VNpCdO₆ (space group C2/c); r2SCAN; ΔEf: -2.5 eV/atom
Ir₅Ti (space group F4̄3m); r2SCAN; ΔEf: 0.1 eV/atom
VTi₂CN₂ (space group I4/mmm); PBEsol; ΔEf: -1.4 eV/atom
NiFe₃ (space group P4/mmm); r2SCAN; ΔEf: 0.0 eV/atom
MoSeTe (space group P1); LDA (remark: doubtful: it includes the strain energy of another functional's geometry); ΔEf: -0.4 eV/atom
CuY₂S₄ (space group P2₁/c); r2SCAN; ΔEf: -1.7 eV/atom
NiCaO₃ (space group P6₃mc); r2SCAN; ΔEf: -1.9 eV/atom
Rh₆Mg₅Ge (space group Immm); r2SCAN; ΔEf: -0.6 eV/atom
Ti3TaMn4 (space group Fmmm); HSE06 (remark: doubtful: it includes the strain energy of another functional's geometry); ΔEf: 0.5 eV/atom
AlCu₃Li₈Si₄ (space group P4̄3m); r2SCAN; ΔEf: -0.3 eV/atom
SnCu₂Sc₂ (space group Cmmm); r2SCAN; ΔEf: -0.4 eV/atom
Cd₂Hg₂CaS₅ (space group Imm2); r2SCAN; ΔEf: -0.8 eV/atom
Na2MgSiO4 (space group Pc); r2SCAN; ΔEf: -2.7 eV/atom
Pb₃SnBa₂O₆ (space group P1); r2SCAN; ΔEf: -1.8 eV/atom
Y2C electride (space group R-3m); vdW-DF2; ΔEf: -0.3 eV/atom
indium manganite (space group P6₃cm); r2SCAN; ΔEf: -2.0 eV/atom